r2SCAN run on CaYN₃ (No. 8) finished: magnetic moment per formula unit = 0.00 μB
r2SCAN run on Ta2As4O11 (P-1) finished: magnetic moment per formula unit = 0.00 μB
r2SCAN run on Co3PdPt2 (P3m1) (remark: another spin order may be lower) finished: magnetic moment per formula unit = 6.72 μB
r²SCAN+rVV10 run on AgInCr4Te8 (F-43m) finished: magnetic moment per formula unit = 11.99 μB
r²SCAN+rVV10 run on OsSb₂Te (No. 2) finished: magnetic moment per formula unit = 0.00 μB
r2SCAN run on Rh6Sn4B (P63/mmc) finished: magnetic moment per formula unit = 0.00 μB
rev-vdW-DF2 run on PdRe₂O₈ (No. 20) finished: magnetic moment per formula unit = 0.00 μB
r²SCAN+D3(BJ)+SOC run on WVS₂Se₂ (No. 187) finished: magnetic moment per formula unit = 0.99 μB
r²SCAN+D4 run on Nb₄S (No. 129) finished: magnetic moment per formula unit = 0.00 μB
r2SCAN run on NaCr3O6 (Cc) (remark: another spin order may be lower) finished: magnetic moment per formula unit = 7.0 μB
r²SCAN+U run on LiCoScF₆ (No. 149) (remark: the magnetic order is undecided) finished: magnetic moment per formula unit = 3.00 μB
r2SCAN run on Pb₅TeS₄ (No. 87) finished: magnetic moment per formula unit = 0.00 μB
SCAN+rVV10 run on D03 Fe₃Si finished: magnetic moment per formula unit = 6.29 μB
r2SCAN run on AuBe5-type UPt₅ finished: magnetic moment per formula unit = 0.00 μB
r2SCAN run on Pr2Co15Al2 (R-3m) (remark: 4f moments left out) finished: magnetic moment per formula unit = 23.59 μB
r2SCAN run on (NO₂)Zr₆(SO₄)₅F₁₅ (No. 1) finished: magnetic moment per formula unit = 0.00 μB